an optimally tuned hybrid with spin-orbit coupling gives Ca3GeS4 [#160] a computed energy gap of 1.99 eV. HSE06@PBE gives ordered Sn0.5Si0.5O2 [#82] (under uniaxial strain of -1.2% in the [001] direction) a computed energy gap of 5.13 eV. PBEsol predicts that FeVSb [#216] has a computed energy gap of 0.32 eV. HSE06 predicts that InAl2P2As [P3m1] has a computed energy gap of 1.39 eV.